First-principles data

When AlLa3 [Pnma] is calculated with DFT-r2SCAN, the unit-cell volume is 508.5 Å³, the number of atoms in the cell is 16 and the volume per atom is 31.78 Å³.